Task: estimate the DFT-LDA result for ScAgSSe (R3m) (remark: doubtful).
Answer: average electron effective mass 0.66 m₀

Task: estimate the r²SCAN result for LiCaPdF6 (P42nm).
Answer: average electron effective mass 5.20 m₀